We ran vdW-DF-C09 on NbPbAs in No. 129 and found that its volume of the conventional unit cell (Z = 2) is 128.2 Å³.
We ran PW91 on shandite-type Ni3Pb2Se2 in R-3m and found that its unit-cell volume (hexagonal axes) is 408.1 Å³ and its number of formula units Z is 3.
We ran r2SCAN on NiAg2Sn2 in No. 187 and found that its unit cell volume (5 atoms) is 95.27 Å³.
We ran r2SCAN on La3Si2 in No. 127 and found that its unit-cell volume (10 atoms) is 282.4 Å³.
When BaTiS4 in No. 15 is calculated with r2SCAN+rVV10, the cell volume V (Z = 4) is 658.3 Å³.
We ran PET-OMat-S (machine-learned potential) on Sr4As3 in No. 220 and found that its volume of the unit cell is 862.2 Å³ and its number of atoms in the cell is 28.
We ran SG4 on GaAlPAs in No. 160 and found that its cell volume (hexagonal axes) is 256.2 Å³, its number of formula units Z is 3 and its volume per atom is 21.35 Å³.
When zinc monosulfide (ZnS) in No. 156 is calculated with r2SCAN, the cell volume is 391.0 Å³ and the number of atoms in the cell is 20.
When GaTaO4 in F-43m is calculated with mBEEF, the cell volume (24 atoms) is 593.5 Å³.
When V2WC3 in No. 190 is calculated with LAK, the volume of the conventional unit cell (Z = 2) is 118.3 Å³ and the volume per atom is 9.860 Å³.
We ran rev-vdW-DF2 on NbMoSeTe3 in No. 187 and found that its volume of the conventional unit cell (12 atoms) is 295.0 Å³.
We ran r2SCAN on infinite-layer barium cuprate and found that its volume of the conventional unit cell is 60.28 Å³, its number of formula units Z is 1 and its volume per atom is 15.07 Å³.
We ran PBE on příbramite (copper antimony diselenide) and found that its volume of the unit cell is 393.1 Å³ and its number of atoms in the cell is 16.
We ran BEEF-vdW on HfSnTe4 in P-3m1 and found that its conventional cell volume (Z = 2) is 408.0 Å³.
We ran r2SCAN+U on VReF6 in R3 and found that its unit cell volume (hexagonal axes, 48 atoms) is 642.2 Å³.
We ran r2SCAN on SrCu6Si2 in No. 123 and found that its cell volume is 132.4 Å³ and its number of formula units Z is 1.